Simulation summary

CaO4Yb2 [#62] by HSE -> computed band gap 4.6 eV